Simulation summary

Mg₂CaAs₂ (P3̄m1, No. 164), V_{Ca} by r2SCAN with HSE06 band edges → E(0/−1) - E_VBM 0.03 eV, E_CBM - E(0/−1) 1.88 eV, E(−1/−2) - E_VBM 0.11 eV, E_CBM - E(−1/−2) 1.80 eV
Bi3(TeO6)(BO3) (P63), O vacancy, site 6c at 0.21 0.75 0.34 by HSE06 (remark: further charges may be stable) → E(+2/0) - E_VBM 1.68 eV, E_CBM - E(+2/0) 2.35 eV
Ti₃GeO₈ (C222, No. 21), Nb_{Ti}, 4k site at (0.25, 0.25, 0.75) by HSE06 (remark: further charges may be stable) → E(+1/0) - E_VBM 3.86 eV, E_CBM - E(+1/0) 0.10 eV
LiBa2ReN4 (P21/m), Li on Ba's site, site 2e at 0.69 0.25 0.42 by r2SCAN with HSE06 band edges (remark: further charges may be stable) → E(0/−1) - E_VBM 0.60 eV, E_CBM - E(0/−1) 2.23 eV
Ho₃TbS₆ (P2₁/m, No. 11), V_{S}, on the 2e position, fractional coordinates 0.11, 0.25, 0.96 by r2SCAN with HSE06 band edges (remark: further charges may be stable; 4f levels left out) → E(+2/+1) - E_VBM 1.75 eV, E_CBM - E(+2/+1) 0.15 eV, E(+1/0) - E_VBM 1.86 eV, E_CBM - E(+1/0) 0.04 eV
LiGeBO₄ (I4̄, No. 82), V_{O} by HSE06 (remark: further charges may be stable) → E(+2/+1) - E_VBM 2.74 eV, E_CBM - E(+2/+1) 4.05 eV, E(+1/0) - E_VBM 2.86 eV, E_CBM - E(+1/0) 3.93 eV
Cu₂SrGeS₄ (P3₂21, No. 154), Cu_{Sr} by r2SCAN with HSE06 band edges (remark: further charges may be stable) → E(0/−1) - E_VBM 0.03 eV, E_CBM - E(0/−1) 2.36 eV, E(−1/−3) - E_VBM 1.99 eV, E_CBM - E(−1/−3) 0.39 eV
kyanite-type Al₂GeO₅ (P1̄, No. 2), Co_{Al}, Wyck. 2i, x/a = 0.04, y/b = 0.32, z/c = 0.3 by r2SCAN with HSE06 band edges → E(+1/0) - E_VBM 1.44 eV, E_CBM - E(+1/0) 4.60 eV, E(0/−1) - E_VBM 3.88 eV, E_CBM - E(0/−1) 2.15 eV
Y2ZnO4 (C2/m), Y vacancy, site 4i at 0.11 0 0.45 by r2SCAN with HSE06 band edges → E(0/−1) - E_VBM 1.20 eV, E_CBM - E(0/−1) 3.43 eV, E(−2/−3) - E_VBM 1.96 eV, E_CBM - E(−2/−3) 2.67 eV
ordered Mg₀.₅Zn₀.₅Se (I4̄2d, No. 122), V_{Se} by HSE06 → E(+2/0) - E_VBM 1.68 eV, E_CBM - E(+2/0) 1.38 eV, E(0/−1) - E_VBM 3.01 eV, E_CBM - E(0/−1) 0.05 eV
GaZnLa₃Se₇ (P6₃, No. 173), Zn_{Ga} by HSE06 → E(+1/−1) - E_VBM 0.37 eV, E_CBM - E(+1/−1) 2.08 eV
HfBa₃F₁₀ (Cmcm, No. 63), S_{F}, Wyckoff position 8g (0.16, 0.6, 0.25) by HSE06 (remark: further charges may be stable) → E(+3/+2) - E_VBM 2.71 eV, E_CBM - E(+3/+2) 6.24 eV, E(+2/+1) - E_VBM 2.79 eV, E_CBM - E(+2/+1) 6.16 eV, E(+1/0) - E_VBM 3.79 eV, E_CBM - E(+1/0) 5.16 eV
amorphous Ta₂₈.₅₇O₇₁.₄₃ (at.%), Tiᵢ, avg. over sites by HSE06 (remark: this method failed its lab check; a learned potential made the glass) → E(+4/+3) - E_VBM 2.97 eV, E_CBM - E(+4/+3) 1.92 eV, E(+3/+2) - E_VBM 3.92 eV, E_CBM - E(+3/+2) 0.97 eV, E(+2/+1) - E_VBM 4.03 eV, E_CBM - E(+2/+1) 0.86 eV
Cu₂AgPSe₄ (I4̄2m, No. 121), Mg_{Cu} by DD-RSH-CAM (remark: further charges may be stable) → E(+1/0) - E_VBM 1.56 eV, E_CBM - E(+1/0) 0.01 eV
SnCdAg₂Se₃S (Cm, No. 8), V_{S} by r2SCAN+rVV10 with HSE06 band edges (remark: further charges may be stable) → E(+2/0) - E_VBM 0.12 eV, E_CBM - E(+2/0) 0.70 eV
ZnCs₃H₅ (I4/mcm, No. 140), Csᵢ by r2SCAN with HSE06 band edges → E(+1/0) - E_VBM 3.61 eV, E_CBM - E(+1/0) 0.10 eV
AlN, As_{N} by r2SCAN (remark: As_N can rearrange into a lower defect; at or just beyond a band edge in HSE06) → E(0/−1) - E_VBM 5.09 eV
ordered Sn₀.₂₅Ge₀.₇₅O₂ (Immm, No. 71), Al_{Sn} by DD-RSH-CAM (remark: further charges may be stable) → E(0/−1) - E_VBM 1.87 eV, E_CBM - E(0/−1) 2.80 eV
Al₂Sr₃As₄ (C2/c, No. 15), Si_{Al} by DD-RSH-CAM → E(+1/0) - E_VBM 1.54 eV, E_CBM - E(+1/0) 0.37 eV, E(0/−1) - E_VBM 1.64 eV, E_CBM - E(0/−1) 0.27 eV
ZrOTe (P4/nmm, No. 129), Teᵢ by DD-RSH-CAM → E(+2/+1) - E_VBM 1.13 eV, E_CBM - E(+2/+1) 0.17 eV, E(+1/0) - E_VBM 1.26 eV, E_CBM - E(+1/0) 0.04 eV
Mo₂ZnO₇ (P2₁, No. 4), Cl_{O}, 2a site at (0.25, 0.79, 0.41) by r2SCAN with HSE06 band edges → E(+1/0) - E_VBM 3.37 eV, E_CBM - E(+1/0) 1.49 eV, E(0/−1) - E_VBM 4.50 eV, E_CBM - E(0/−1) 0.35 eV
HP3-SiS₂, Si_{S} by HSE06 (remark: further charges may be stable) → E(0/−1) - E_VBM 2.67 eV, E_CBM - E(0/−1) 1.53 eV, E(−1/−2) - E_VBM 4.07 eV, E_CBM - E(−1/−2) 0.14 eV
CaAl2Si2-type Cd₂BaAs₂ (P3̄m1, No. 164), Er_{Cd} by r2SCAN+rVV10 with HSE06 band edges (remark: 4f levels left out) → E(+1/0) - E_VBM 0.98 eV, E_CBM - E(+1/0) 0.01 eV
W₂O₁₁P₂ (Pnma, No. 62), Nb_{W}, crystallographic site 4c, frac. coords. [0.2, 0.25, 0.6] by HSE06 (remark: further charges may be stable) → E(+2/+1) - E_VBM 1.10 eV, E_CBM - E(+2/+1) 2.86 eV, E(+1/−1) - E_VBM 1.41 eV, E_CBM - E(+1/−1) 2.55 eV
monoclinic As₂Se₃, Hᵢ by HSE06 → E(+1/−1) - E_VBM 1.17 eV, E_CBM - E(+1/−1) 0.90 eV
ZnDy₂S₄ (Pnma, No. 62), V_{Dy}, crystallographic site 4c, frac. coords. [0.23, 0.25, 0.49] by HSE06 (remark: 4f levels left out) → E(+1/−3) - E_VBM 1.32 eV, E_CBM - E(+1/−3) 2.00 eV
rutile GeO2 (P42/mnm), Sb on Ge's site next to a vacancy of Ge by PBE0 (remark: the host may rearrange around Sb_Ge–v_Ge(0)) → E(0/−2) - E_VBM 1.87 eV
ordered Cd₀.₇₅Zn₀.₂₅Te (I4̄2m, No. 121), Fe_{Zn} by r2SCAN+rVV10 with HSE06 band edges → E(+1/0) - E_VBM 0.45 eV, E_CBM - E(+1/0) 1.26 eV, E(0/−1) - E_VBM 1.64 eV, E_CBM - E(0/−1) 0.07 eV
ZnSr₂S₃ (Pnma, No. 62), Zn_{S}, crystallographic site 4c, frac. coords. [0.01, 0.25, 0.4] by HSE06 → E(+2/+1) - E_VBM 1.54 eV, E_CBM - E(+2/+1) 1.84 eV, E(+1/0) - E_VBM 1.99 eV, E_CBM - E(+1/0) 1.38 eV, E(0/−1) - E_VBM 2.84 eV, E_CBM - E(0/−1) 0.54 eV
Ba2NH (R-3m), interstitial N by r2SCAN with HSE06 band edges (remark: further charges may be stable) → E(+3/+2) - E_VBM 0.28 eV, E_CBM - E(+3/+2) 1.71 eV, E(+2/+1) - E_VBM 0.47 eV, E_CBM - E(+2/+1) 1.51 eV
YAG (Y3Al5O12) (Ia-3d), Zr on Al's site, site 16a at 0 0 0 by DD-RSH-CAM (remark: further charges may be stable) → E(+1/0) - E_VBM 7.19 eV, E_CBM - E(+1/0) 0.95 eV, E(0/−1) - E_VBM 7.35 eV, E_CBM - E(0/−1) 0.80 eV
C (Fd3̄m, No. 227), (S_{C} + S_{C}) complex by HSE06 → E(−1/−2) - E_VBM 4.97 eV, E_CBM - E(−1/−2) 0.34 eV